compound; symmetry; case; functional; remark; result
ZnAl4As4Se; R3m; -; DFT-PBEsol; -; bulk modulus K 70 GPa
W2Rh3Zn; P4/mmm; -; DFT-PBEsol; -; "lowest ω_opt(Γ) (< 0 if imaginary) 84.36 1/cm; phonon-induced electrical resistivity parallel to the basal plane at room temperature 9.531 micro-ohm cm; 300 K lattice-scattering resistivity along c 12.14 micro-ohm cm; electron-phonon interaction constant lambda 0.360; electronic mean free path ℓ at room temperature 9.832 nm"
Pb2Si3C4Ge; R3m; at 6 GPa; PET-OMat-S (machine-learned potential); -; lowest ω_opt(Γ) (< 0 if imaginary) 47.63 1/cm
Cu2ZnSiS4; Pc; Al on Zn's site; r2SCAN with HSE06 band edges; further charges may be stable; "ε(1+/1-) − E_v 2.44 eV; E_c − ε(1+/1-) 0.61 eV"
SrMoSbO6; P-31c; -; r2SCAN+U; -; constant-volume specific heat capacity at 298 K 0.425 J g⁻¹ K⁻¹
zinc (0001)–Hf-terminated hafnium diboride (0001) interface; -; -; r2SCAN+rVV10; -; "work of separation 3.37 J m⁻²; work of adhesion (lesser of the work of separation and twice the metal surface energy) 1.15 J m⁻²; Young–Dupré contact angle 0 deg; equilibrium interfacial distance d_0 2.19 Å"
SrZnBiSb; I4/mmm; -; DFT-r2SCAN; -; "a 4.501 Å; c 22.97 Å; ρ 6.905 g/cm^3; mean NN distance 3.050 Å"
KZnHTe; P63mc; -; DD-r2SCANH with spin-orbit coupling; -; calculated VBM–CBM gap 3.5 eV
Fr3LaCl6; P4_2/m; -; r2SCAN+rVV10; -; "principal EFG component V_zz at the La site -3.44 ×10²¹ V/m²; asymmetry parameter η of the La EFG tensor 0.24; La quadrupolar coupling magnitude 17.1 MHz; highest-frequency La NQR line 3.65 MHz"
AlGaAs2 (112) (P-4m2) [zincblende (110)] covered by indium phosphide (110) (F-43m), lattice match 2; -; -; DFT-HSE06; not checked against measurements; "VBO (film relative to the substrate) -0.13 eV; CBO (film relative to the substrate) -0.50 eV"
Y2SiSe; I4_1/amd; -; DFT-PBEsol; -; heat of formation -1.4 eV/atom
Ca3Cu8Ga; R3m; -; DFT-r2SCAN; -; calculated VBM–CBM gap 0.0 eV
BaZnF4(1 0 -1) surface; P2_1/c; -; DFT-r2SCAN; -; surface energy per unit area 0.4 J m⁻²
ZrCuAl; Imma; -; DFT-r2SCAN; -; "ρ 6.193 g/cm^3; mean NN distance 2.714 Å; a 5.161 Å; cell length b 5.244 Å; c 7.203 Å; ⟨d_NN⟩ (Zr site, 16-fold coordination) 3.063 Å"
ordered LiTa0.5Nb0.5O2; P-6m2; at 300 K; DFT-r2SCAN; -; "cubic force at classical thermal amplitudes (% of harmonic) 11; four-phonon share of heat-carrying phonon scattering in per cent 13; off-diagonal contribution to lattice thermal conductivity in percent 1"
CsLiTeBr4Cl2; C2; at 8 GPa; DFT-HSE06; doubtful; effective mass of electrons 1.13 m₀